We ran DFT-r2SCAN on Bi2O3 (space group P6_4, No. 172) and found that its unit cell volume (15 atoms) is 423.0 Å³ and its volume per atom is 28.20 Å³. When demicheleite-(I) (BiSI) (space group Pnma, No. 62) is calculated with r2SCAN+rVV10, the unit cell volume (12 atoms) is 370.3 Å³. We ran rev-vdW-DF2 on Bi8TeSe3S2 (space group Pm, No. 6) and found that its unit cell volume is 428.0 Å³ and its number of atoms in the cell is 14. We ran DFT-r2SCAN on Be2RuSi (space group Fm-3m, No. 225) and found that its unit-cell volume is 165.1 Å³ and its number of formula units Z is 4. When L21 SnNi2Mg is calculated with DFT-r2SCAN, the unit-cell volume (Z = 4) is 228.2 Å³. When Ti3Sb4 (space group I-43d) is calculated with r2SCAN+rVV10, the unit cell volume is 593.6 Å³, the number of atoms in the cell is 28 and the volume per atom is 21.20 Å³. When ε-Fe2N-type W2C is calculated with DFT-r2SCAN, the cell volume V (Z = 3) is 112.2 Å³. When orthorhombic perovskite MgNaF3 is calculated with DFT-PBEsol, the cell volume V (Z = 4) is 226.8 Å³.